Calculated properties

With AM05, we obtain for barium oxide (P4_2/mnm) a cell volume V of 215.3 Å³ and a number of formula units Z of 4.
Calculations on wurtzite cadmium telluride with DFT (r2SCAN) yield a unit cell volume (Z = 2) of 141.1 Å³.
Calculations on Ta4W5Mo (P4/mmm) with DFT-PBEsol yield a cell volume V of 163.0 Å³ and a number of formula units Z of 1.
With r²SCAN+rVV10, we obtain for Sc6S7 (P-3) a conventional cell volume (78 atoms) of 1475 Å³.
Calculations on IrAg3N (Pm-3m) with SevenNet-0 (machine-learned potential) yield a conventional cell volume (Z = 1) of 77.47 Å³.
With SevenNet-0 (machine-learned potential), we obtain for Pb4CdSe2STe2 (Cm) a cell volume of 1198 Å³ and a number of atoms in the cell of 40.
Calculations on scandium tantalate (C2/c) with DFT-PBEsol yield a conventional cell volume of 260.7 Å³ and a number of atoms in the cell of 24.
Calculations on HfPdCuGa (F-43m) with DFT (r2SCAN) yield a conventional cell volume (Z = 4) of 246.7 Å³.